With r2SCAN+rVV10, we obtain for Hg2BrCl [I4mm, tetragonal] a unit cell volume of 227.2 Å³ and a number of formula units Z of 2.
With PBE+D3(BJ), we obtain for PbGe3 [P3m1] a unit cell volume (4 atoms) of 110.3 Å³.
Calculations on germania (GeO2) [Fm-3m, cubic] with WC yield a unit cell volume (Z = 4) of 112.4 Å³.
With MACE-MPA-0 (machine-learned potential), we obtain for Rb2KCrF6 [Fm-3m] a unit cell volume (40 atoms) of 742.0 Å³.
Calculations on Cd4SSeTe2 [P3m1, trigonal] with LDA yield a unit cell volume of 236.7 Å³ and a number of formula units Z of 1.
Calculations on Ca5Ge2Te2 [Cmce, orthorhombic] with r2SCAN+rVV10 yield a unit cell volume of 999.0 Å³, a number of formula units Z of 4 and a volume per atom of 27.75 Å³.
With r2SCAN+D4, we obtain for W2Si3As3S4 [P312] a unit cell volume of 511.9 Å³, a number of atoms in the cell of 24 and a volume per atom of 21.33 Å³.
With r2SCAN, we obtain for YFeZn5 [P4/mmm, tetragonal] (remark: not the ground state) a unit cell volume of 123.5 Å³ and a number of atoms in the cell of 7.
Calculations on Sr2LuPO6 [Fm-3m, cubic] with SevenNet-0 (machine-learned potential) yield a unit cell volume of 484.9 Å³, a number of atoms in the cell of 40 and a volume per atom of 12.12 Å³.
Calculations on Hf5NiSb3 [P63/mcm, hexagonal] with r2SCAN+rVV10 yield a unit cell volume of 355.1 Å³ and a number of formula units Z of 2.
With HSE06, we obtain for SiS2 [I-42d] a unit cell volume of 919.4 Å³, a number of formula units Z of 12 and a volume per atom of 25.54 Å³.
Calculations on Y2Fe12As7 [P-6] with r2SCAN yield a unit cell volume (21 atoms) of 312.5 Å³ and a volume per atom of 14.88 Å³.
With r2SCAN, we obtain for NdInVN3 [P21/c] a unit cell volume of 716.6 Å³ and a number of atoms in the cell of 48.
With PBEsol+D3(BJ), we obtain for cubic potassium cadmium fluoride a unit cell volume (Z = 1) of 82.31 Å³.
With LAK, we obtain for SbTe [Fm-3m, cubic] a unit cell volume of 265.7 Å³ and a number of formula units Z of 4.
Calculations on Eu2O2(CO3) [Cmcm] with r2SCAN yield a unit cell volume of 412.5 Å³ and a number of formula units Z of 4.
Calculations on GdCuO3 [R-3c, rhombohedral] with r2SCAN+U yield a unit cell volume (hexagonal axes, 30 atoms) of 326.4 Å³.
Calculations on Al2W3O12 [Pbcn] with r2SCAN yield a unit cell volume of 1048 Å³ and a number of atoms in the cell of 68.
With r2SCAN+rVV10, we obtain for Sn2SSe3 [P-1, triclinic] a unit cell volume of 311.5 Å³ and a number of formula units Z of 2.
Calculations on zirconium (Zr) [P63/mmc, hexagonal] with PBEsol yield a unit cell volume (4 atoms) of 89.72 Å³.
Calculations on LaScSbTe [R3m, rhombohedral] with MACE-MPA-0 (machine-learned potential) yield a unit cell volume (hexagonal axes, Z = 3) of 359.0 Å³.
Calculations on epsilon-gallium(II) telluride with r2SCAN yield a unit cell volume of 255.0 Å³ and a number of formula units Z of 4.
With PBE, we obtain for Na2H2NI [Pm, monoclinic] a unit cell volume (6 atoms) of 105.8 Å³.
Calculations on Rh2Ge3 [P63/mmc, hexagonal] with r2SCAN yield a unit cell volume (10 atoms) of 164.5 Å³.